Simulation summary

At the DFT-r2SCAN level, SrCaF₄ (space group P4/mmm) (remark: without LO-TO splitting) shows a highest phonon wavenumber at q = 0 (without LO–TO splitting) of 378 1/cm.